First-principles data

According to our DFT code (r2SCAN), WSe2 with 10^20 niobium dopant atoms per cubic centimetre, synthesized at 1100 °C with the anion share set to 0.75 (remark: in holes, at the solubility limit) has a log10 of the doping limit in cm⁻³ of 21.08.
At the HSE (25% exact exchange, 33% in cubic BN) defect energies in mass action level, BAs doped to 10^19.6 cm⁻³ with beryllium, grown at 850 °C in 10^−1 bar of hydrogen with the anion chemical potential a fraction 0.5 of the way from the anion-poor to the anion-rich limit, and subsequently annealed at 700 °C (remark: in holes, at the solubility limit) shows a log10 of the doping limit in cm⁻³ of 18.89.
At the VASP (PBEsol with hybrid band edges) level, BP, doped with 10^19.05 cm⁻³ Be and 10^16 cm⁻³ O, grown at 1100 °C with anion share 1 (remark: in holes, at the solubility limit; an upper limit) shows a log10 of the doping limit in cm⁻³ of 0.0000.
At the DFT code (r2SCAN) level, WS2 doped to 10^20.23 cm⁻³ with tantalum, grown at 600 °C in 10^−3.5 bar of hydrogen with the anion chemical potential a fraction 0.3 of the way from the anion-poor to the anion-rich limit, and subsequently annealed at 425 °C (remark: hydrogen from H2 or its compound with the anion, whichever gives it the lower chemical potential; in holes, at the solubility limit) shows a log10 of the doping limit in cm⁻³ of 20.43.
At the HSE (33% exact exchange) defect energies in mass action level, SnS doped to 10^19.95 cm⁻³ with sodium, grown at 700 °C in 10^−4 bar of hydrogen with the anion chemical potential a fraction 1 of the way from the anion-poor to the anion-rich limit, and subsequently annealed at 350 °C (remark: hydrogen from H2 or its compound with the anion, whichever gives it the lower chemical potential; in holes, at the solubility limit) shows a log10 of the doping limit in cm⁻³ of 20.23.
At the VASP (PBEsol) level, GaSb with 10^18 zinc dopant atoms per cubic centimetre, synthesized at 700 °C with the anion share set to 1 (remark: in holes, at the solubility limit) shows a log10 of the doping limit in cm⁻³ of 20.81.
At the VASP (PBEsol) level, ZnTe with 10^17.62 phosphorus dopant atoms per cubic centimetre, synthesized at 1000 °C with the anion share set to 0.31 (remark: in holes, at the solubility limit) shows a log10 of the doping limit in cm⁻³ of 20.28.
At the VASP (PBEsol, Makov-Payne) level, 30%-Al AlGaN with Si doping of 10^18/cm³ at a growth temperature of 1050 °C and a relative chemical potential Δμ(N) of −1 eV (remark: the most electrons that any dose of the donor gives) shows a log10 of the doping limit in cm⁻³ of 20.39.